DFT results

1. GeSn (P6$_3$mc): HSE06 net moment per formula unit 0.00 μB
2. Ba$_{10}$BrCl$_4$N$_5$ (R$\bar{3}$m): r2SCAN+rVV10 net moment per formula unit 0.00 μB
3. WMo2ReS8 (P3m1): PBE+D3(BJ) net moment per formula unit 0.32 μB
4. L12 NiPt$_3$ (Pm$\bar{3}$m): PBEsol (remark: doubtful; other calculations of this phase find no net moment) net moment per formula unit 1.01 μB
5. Al$_2$CrV$_5$ (I4/mmm): r2SCAN net moment per formula unit 0.00 μB
6. Bi$_2$FeO$_6$Ti (Pm): r2SCAN+U net moment per formula unit 0.00 μB
7. AlFeRu$_2$Sc$_2$ (Cmcm): r2SCAN net moment per formula unit 2.68 μB
8. CuLi$_2$O$_4$U (I4/mmm): r2SCAN+U net moment per formula unit 0.00 μB
9. CMg$_8$Ni$_4$ (Fd$\bar{3}$m): PBE net moment per formula unit 0.00 μB
10. NV$_2$ (Pnnm): PBEsol net moment per formula unit 0.00 μB
11. CrMnO$_6$Sn (P312): r2SCAN (remark: another spin order may be lower) net moment per formula unit 5.00 μB
12. AgFe$_4$O$_{12}$V$_3$ (C2/m): PBE+U (remark: another spin order may be lower) net moment per formula unit 2.0 μB
13. Co$_2$GeMg (Fm$\bar{3}$m): r2SCAN net moment per formula unit 0.00 μB
14. VCO3 (R-3c): r2SCAN net moment per formula unit 3.0 μB
15. B$_2$CaO$_4$ (I$\bar{4}$): HSE06 net moment per formula unit 0.00 μB
16. Li2SnTe3 (C2/m): r2SCAN+rVV10 net moment per formula unit 0.00 μB
17. N$_3$Sb$_{12}$TeTiZr$_{19}$ (P312): r2SCAN net moment per formula unit 0.00 μB
18. BiTeU (P4/nmm): PBEsol net moment per formula unit 2.67 μB
19. Bi2O2S (Pnnm): optB86b-vdW net moment per formula unit 0.00 μB
20. SrZrGeO5 (C2/c): r2SCAN net moment per formula unit 0.00 μB
21. BrIn (Cmcm): HSEsol net moment per formula unit 0.00 μB
22. FeGeHf (P$\bar{6}$2m): r2SCAN (remark: doubtful; other calculations of this phase find no net moment) net moment per formula unit 1.96 μB
23. Ba2ZnSe3 (Pnma): r2SCAN+rVV10 net moment per formula unit 0.00 μB
24. beta-MnS: vdW-DF2 (remark: in its own antiferromagnetic order) net moment per formula unit 0.00 μB
25. HfNbN2 (P4/mmm): r2SCAN net moment per formula unit 0.00 μB
26. Ge$_2$LaMnPd (I$\bar{4}$m2): PBEsol net moment per formula unit 3.67 μB
27. InNa$_2$Pt (F$\bar{4}$3m): r2SCAN net moment per formula unit 0.00 μB
28. Fe$_5$Zr (P6/mmm): r2SCAN net moment per formula unit 11.3 μB
29. Ag$_2$GeMgTe$_4$ (I$\bar{4}$2m): r2SCAN net moment per formula unit 0.00 μB
30. gupeiite (Fe$_3$Si): optB86b-vdW net moment per formula unit 4.95 μB
31. O$_{13}$Sc$_2$Te$_5$ (P$\bar{1}$): r2SCAN+rVV10 net moment per formula unit 0.00 μB
32. S$_2$SbTl (C2/c): r2SCAN net moment per formula unit 0.00 μB